* magnesium copper cadmium selenide MgCuCd2Se4 [I-42m, no. 121]: BEEF-vdW formation energy -0.6 eV per atom
* GaTlAgNaPo4 [I-4, no. 82]: HSE06+D3 formation energy -0.2 eV per atom
* thallium bismuth disulfide [R-3m, no. 166]: optB86b-vdW formation energy -0.5 eV per atom
* yttrium copper arsenide Y2Cu3As4 [R-3m, no. 166]: r²SCAN+rVV10 formation energy -0.6 eV per atom
* Ga3SiCPN2 [Pm, no. 6]: DFT (PBEsol) formation energy -0.3 eV per atom
* tungsten molybdenum oxide WMo2O7 [P21/c, no. 14]: r²SCAN+rVV10 formation energy -2.2 eV per atom
* C18H20O4 [P-1, no. 2]: r²SCAN+rVV10 formation energy -0.2 eV per atom
* GaZn7Mg6Te7Se7 [R3, no. 146]: HSEsol formation energy -0.9 eV per atom
* barium tin sulfide Ba8Sn4S15 [Pca21, no. 29]: r²SCAN0 formation energy -1.8 eV per atom
* rubidium manganese scandium telluride RbMnScTe3 [Cmcm, no. 63]: r²SCAN+rVV10 formation energy -1.2 eV per atom
* Sr2Mg16Ag [R3m]: r2SCAN meta-GGA formation energy -0.1 eV per atom
* barium monoferrite [Cmc21, no. 36]: r2SCAN meta-GGA formation energy -2.2 eV per atom